Crystal  Space group  Case  Theory  Result
Sc5O2  C2/c  (331) surface, ending in Sc5O2 over Sc5O2  r²SCAN  half the trace of the surface stress tensor (tensile positive) 1.2 N/m
NiCeBa₂O₅  #36  -  r2SCAN+U  energy above the hull (EAH) 99 meV atom⁻¹; mass density 6.11 g cm⁻³